First-principles data

* UMn2Ge2 (I4/mmm), +3.6% biaxial strain in the (001) plane, other dimensions held: MACE-MPA-0 (machine-learned potential) energy relative to the unstrained structure 32.94 meV per atom, mean in-plane stress σ_∥ (positive = tensile) 7.961 GPa
* Sn(100) [I4₁/amd]/CrO₂(110) [P4₂/mnm] junction: r2SCAN+rVV10 interface separation energy 1.96 J m-2, minimum interfacial distance 2.13 angstrom, ΔΦ (film relative to the substrate) -2.05 eV
* CuAl2-type Ta2Ni (I4/mcm), Mg substituting for Ta, 1 in 16: optPBE-vdW electronic density of states near the Fermi level (within about 0.4 eV) 0.929 states/eV per atom
* Fe₂InSi (#123), ↑↓↑↓ spin stacking of (100) planes: HISS (remark: doubtful: it includes the strain energy of another functional's geometry) relative energy vs. the run started from ferromagnetic order 35.88 meV per Fe atom
* alpha-BO₇PZn₃: r2SCAN meta-GGA index of refraction for b-polarized light 1.741, RI for light linearly polarised in the direction θ = 12° (from z), φ = 0° (from x) 1.759, RI for light linearly polarised in the direction θ = 78° (from z), φ = 180° (from x) 1.764
* Ba2Cu2TeSF2 (P4mm): r2SCAN meta-GGA largest electronic linear electro-optic coefficient r^el 0.70 pm/V
* Cl₄Cs₂I₂Pd (#139): HSE06 hybrid DFT calculated E_gap 1.52 eV
* AgS₄Ti₂ (#227): r2SCAN meta-GGA Ag 4d PDOS at E_F (states/eV/Ag atom) 0.023, Ti 3d PDOS at E_F (states/eV/Ti atom) 1.10, S 3p PDOS at E_F (states/eV/S atom) 0.070
* MnGe (Pm-3m): PET-OMat-S (machine-learned potential) volume 12.6 Å³/atom
* Br₂CCaEuN₂ (#8): r2SCAN shifted to the HSE06 gap long-wavelength limit of the optical refractive index n_∞ 1.86, high-frequency dielectric constant 3.44, real refractive index (589 nm) 1.90, long-wavelength birefringence 0.221, birefringence Δn at 589 nm 0.239, ν_d 21
* MgSc₃ (#71): r2SCAN meta-GGA volume 24.0 Å³/atom
* La₂MgO₆Si (#148), under biaxial strain of -2.4% in the (0001) plane: SCAN conduction-band effective mass 0.68 m0
* CaLa2Cu2O6 (I4/mmm): r2SCAN and HSE06 position of the strongest infrared absorption band 251 cm^-1, highest infrared intensity among the vibrational modes 2313 km/mol, infrared intensity sum 8124 km/mol, highest polar LO phonon frequency 716 cm^-1
* Rh5Pt3 (P4/mmm), (110) surface, 3.8 Å film: DFT (PBEsol) surface energy 2.59 J m-2
* Br₄FeRb (#11): r2SCAN+U+rVV10 hole effective mass at 2° from the a axis 1.5 m0, m*_h,b 4.9 m0, hole effective mass at 2° from the normal to the ab plane 6.4 m0
* Ca₂MoO₆Zn (#146), at T = 300 K: r2SCAN meta-GGA 50% thermal conductivity accumulation frequency at 100 nm grain size 73 cm^-1, 90% thermal conductivity accumulation frequency at 100 nm grain size 213 cm^-1
* SnSi5 (Imm2): DFT (PBEsol) E_f 0.07 eV atom⁻¹
* InNaO₆Te₂ (#61): r2SCAN meta-GGA electron density-of-states effective mass 1.2 m0, N_c at room temperature 3.2e+19 per cm³, energy distance from the lowest conduction band to the next 0.00 eV, m_h* 3.6 m0, m_dh* 4.6 m0, effective valence band density of states (300 K) 2.5e+20 per cm³
* Al₂GeSiY₂ (#38): r2SCAN meta-GGA free-carrier plasma frequency 4.17 eV, RMS Fermi velocity 6.93 ×10⁵ m/s, resistivity–mean free path product (ρλ) 20.6 ×10⁻¹⁶ Ω m², smallest intraband plasma frequency 3.21 eV, largest principal plasma frequency 4.87 eV, ρλ product along the best axis 14.2 ×10⁻¹⁶ Ω m²
* YAuSe2 (Pc): r2SCAN meta-GGA volume 23.6 Å³/atom
* MgPtRhZr (#216): r2SCAN meta-GGA absorption cross section per unit volume of a small sphere in water from 400 to 700 nm 17 μm²/μm³, absorption cross section per unit volume of a small sphere in water from 700 to 1350 nm 8.2 μm²/μm³
* cristobalite-like GeSe₂ (#122), Br_Se, defect formation energy minimized over growth conditions: r2SCAN+rVV10 with HSE06 band edges (remark: further charges may be stable) formation energy at the VBM for charge state +1 0.04 eV, formation energy at the VBM for charge state 0 1.39 eV, formation energy at the VBM for charge state -1 2.71 eV
* Cs2RbTaS2Se2 (Fmm2): DFT-LDA conduction-band effective mass 0.85 m0
* AgO₄VZn (#82), Co_Zn: DD-RSH-CAM (remark: further charges may be stable) transition level (3+/+) above E_v 0.65 eV, transition level (3+/+) below E_c 4.96 eV, donor level (+/0) above E_v 1.67 eV, donor level (+/0) below E_c 3.93 eV, acceptor level (0/-) above E_v 4.19 eV, acceptor level (0/-) below E_c 1.42 eV
* Ag8As (I4/mmm): r2SCAN meta-GGA CIE L* 87, a* 2, yellowness (b*) 3, CIELAB chroma C* 4
* CsKO₃Se (#164): r2SCAN meta-GGA electron density-of-states effective mass 2.7 m0, N_c at room temperature 1.1e+20 per cm³, energy distance from the lowest conduction band to the next 0.53 eV, m_h* 4.1 m0, m_dh* 11 m0, effective valence band density of states (300 K) 9.1e+20 per cm³
* Ir₂NiOsTa₂Zn₂ (#21): DFT (PBEsol) electronic density of states near the Fermi level (within about 0.4 eV) 0.422 states/eV per atom
* O₇Pd₂Sc₂ (#227), n-type conduction: r2SCAN with spin–orbit coupling Seebeck coefficient at room temperature and a carrier concentration of 1e+18 cm⁻³ -560 uV/K, Seebeck coefficient at room temperature and a carrier concentration of 1e+19 cm⁻³ -363 uV/K, Seebeck coefficient at room temperature and a carrier concentration of 1e+20 cm⁻³ -175 uV/K, Seebeck coefficient at room temperature and a carrier concentration of 1e+21 cm⁻³ -50 uV/K
* GeHfS₄ (#36): r2SCAN+rVV10 and r2SCAN C11 142 GPa, C12 16.1 GPa, C13 16.3 GPa, C22 31.8 GPa, C23 17.5 GPa, C33 77.3 GPa
* Cr₃Hf₂Si (#166): r2SCAN meta-GGA E_f -0.19 eV atom⁻¹
* O₃SiZn (#72), As_Si, site fraction 1/8: r2SCAN+D3(BJ)-ATM total magnetic moment per cell 1 μ_B, maximum site-projected spin moment 0.206 μ_B
* a-SiBN (atomic ratio Si:B:N = 79:10:11, 2.330 g/cc): r2SCAN+rVV10 (remark: a learned potential made the glass) harmonic lattice specific heat C_V at 100 K 0.283 J/(g K), harmonic lattice specific heat C_V at 150 K 0.456 J/(g K), harmonic lattice specific heat C_V at 200 K 0.589 J/(g K), harmonic lattice specific heat C_V at 250 K 0.684 J/(g K), harmonic lattice specific heat C_V at room temperature 0.753 J/(g K), harmonic lattice specific heat C_V at 400 K 0.841 J/(g K)